film of wolframite InNbO4 (110) on cubic Dy2O3 (110)
functional: r2SCAN+rVV10
W_sep: 2.65 J m-2
shortest interfacial contact distance: 1.98 Å
interface dipole barrier: 1.76 eV

(10-14)-oriented NaNdS2 surface (space group #166), NaNdS2-terminated, with NaNdS2 beneath, from the bulk band edges
functional: r2SCAN
remark: 4f levels left out
E_vac − E_CBM: 2.84 eV